Simulation summary

We ran HSE06 on Ba2AuO2F (R-3m) and found that its cell volume V (hexagonal axes, 18 atoms) is 409.2 Å³.
When huntite-type lanthanum iron borate is calculated with r2SCAN+U, the cell volume V (hexagonal axes, 60 atoms) is 618.6 Å³.
When Cs2KIrO6 (Fm-3m) is calculated with HSE06, the unit cell volume is 742.2 Å³, the number of atoms in the cell is 40 and the volume per atom is 18.55 Å³.
We ran r²SCAN on K3CuMn2Te4 (Cm, no. 8) and found that its unit cell volume (20 atoms) is 673.0 Å³.
We ran MS-B86bl on MnRh (Pmma) (remark: not the ground state; doubtful) and found that its unit cell volume (4 atoms) is 48.13 Å³.
When Nb3Ir (Pm-3n) is calculated with PET-MAD-S 1.6 (machine-learned potential), the unit-cell volume is 136.7 Å³ and the number of formula units Z is 2.
When TaVCo6 (P-6m2, no. 187) is calculated with r²SCAN, the volume of the unit cell is 89.07 Å³ and the number of formula units Z is 1.
We ran r²SCAN on ZrTa6C7 (C2/m, no. 12) and found that its unit cell volume is 318.6 Å³ and its number of formula units Z is 2.
When Hg2SnSiAs4 (I-4, no. 82) is calculated with HSE06, the unit cell volume is 419.2 Å³, the number of atoms in the cell is 16 and the volume per atom is 26.20 Å³.
We ran SOGGA11-X on CdInAsS (R3m, no. 160) and found that its volume of the conventional unit cell (hexagonal axes) is 328.2 Å³, its number of formula units Z is 3 and its volume per atom is 27.35 Å³.
When TiMoGe2Si2 (C2, no. 5) is calculated with PET-MAD-S 1.6 (machine-learned potential), the conventional cell volume (Z = 2) is 172.1 Å³.
We ran PBE0 on cesium tin iodide (Pnma, no. 62) (remark: it relaxed far from the starting structure) and found that its conventional cell volume is 954.4 Å³ and its number of atoms in the cell is 20.